Computed values

Li4Tl2BeCl12 [P1] by r2SCAN+rVV10 -> magnetic moment 0.00 μB/formula unit
BaThV2O8 [I-4m2] by r2SCAN meta-GGA -> magnetic moment 0.00 μB per formula unit
NaRe2O6 [P4/mmm] by r2SCAN meta-GGA -> magnetic moment 0.00 μB per formula unit
MnAuAg [I4mm] by r2SCAN meta-GGA -> net magnetic moment 4.20 μB/formula unit
SrCoRuO5 [P21/c] by r2SCAN+U -> magnetic moment per formula unit 0.00 μB
DyAg3Ga2 [P6/mmm] by DFT (PBEsol) (remark: another spin order may be lower) -> magnetic moment 4.73 μB per formula unit
NaScTi2O6 [R-3] by r2SCAN meta-GGA -> magnetic moment per formula unit 0.00 μB
Tm4CdHgS8 [F-43m] by TPSS (remark: another spin order may be lower) -> total magnetic moment 7.97 μB per formula unit
AgAuS2 [C2/m] by vdW-DF3-opt2 -> net magnetic moment 0.00 μB/formula unit
Li4Tl(CN2)2(NH2) [Cmm2] by r2SCAN+rVV10 -> total spin moment per formula unit 0.00 μB
RuCoAl [Cmcm] by rMGGAC (remark: another spin order may be lower) -> net moment 2.82 μB/formula unit
CaMgCd4 [F-43m] by r2SCAN meta-GGA -> magnetic moment 0.00 μB/formula unit
Mn8Ir2Pt7Ga2 [I4mm] by r2SCAN meta-GGA -> total spin moment 0.00 μB per formula unit
ScHf2Sn [Cmcm] by r2SCAN meta-GGA -> total spin moment 0.00 μB/formula unit
NiPdO3 [Cmmm] by r2SCAN meta-GGA -> magnetic moment 0.18 μB per formula unit
MoO2(OH) [P1] by r2SCAN+rVV10 -> net moment per formula unit 0.00 μB
Pd2Cu5Be5 [P-3m1] by r2SCAN meta-GGA -> total magnetic moment 0.00 μB per formula unit
Cu5Co4AlO10 [R-3m] by r2SCAN+U -> total magnetic moment 0.00 μB/formula unit
SrFeIrO6 [P312] by r2SCAN meta-GGA -> magnetic moment 0.00 μB per formula unit
BiRuLa2O6 [R3] by HSE03 (remark: another spin order may be lower) -> total magnetic moment 1.0 μB per formula unit
Ba3Sc2O5F2 [I4/mmm] by HSE06 hybrid DFT -> total spin moment 0.00 μB/formula unit
Sr2NiF6 [P-3m1] by DFT (PBEsol) (remark: another spin order may be lower) -> total magnetic moment per formula unit 2.00 μB
FeNiH [P4/mmm] by r2SCAN meta-GGA -> total spin moment 3.44 μB per formula unit
BiMg2ScO6 [R3] by r2SCAN meta-GGA -> net moment 0.00 μB/formula unit
Ag2HgGeSe2S2 [P1] by r2SCAN meta-GGA -> total magnetic moment per formula unit 0.00 μB
CsCuCl2 [Cmcm] by r2SCAN meta-GGA -> net magnetic moment 0.00 μB/formula unit
iron(II) carbonate [C2/c] by r2SCAN+U -> magnetic moment per formula unit 0.00 μB
Zr2RuO6 [I4/mmm] by r2SCAN meta-GGA -> magnetic moment 0.00 μB per formula unit
InSnSe [R-3m] by r2SCAN+rVV10 -> total spin moment 0.00 μB per formula unit
G-lanthanum pyrosilicate by r2SCAN meta-GGA -> magnetic moment 0.00 μB/formula unit
La2NiVO6 [R-3] by r2SCAN+rVV10 -> total spin moment per formula unit 1.0 μB
CaScCF [P4/mmm] by r2SCAN meta-GGA -> magnetic moment 0.00 μB per formula unit